ScFeNiSi2 [I-4m2]
functional: DFT (r2SCAN)
states at the Fermi level: 0.58 per eV per atom